Calculated properties

At the vdW-DF2 level, CaHgO2 in P6_3/mmc shows an electron effective mass m* of 0.54 mₑ.
According to PBEsol+DMFT, HfNb2Cr2N5 in Imm2 has a largest lasting magnetic moment of any d shell in the paramagnetic regime of 2.057 μB and a largest instantaneous d-shell magnetic moment of 2.571 μB.
At the r2SCAN+rVV10 with HSE06 band edges level, BiF3 (100) with a SrCuAs (0001) overlayer shows a VBO (film − the substrate) of 4.19 eV.
At the r2SCAN+rVV10 level, TlCuPaSe3 in Cmcm shows a shortest Cu–Se distance of 2.44 Å, a shortest Pa–Se distance of 2.84 Å and a shortest Tl–Se distance of 3.32 Å.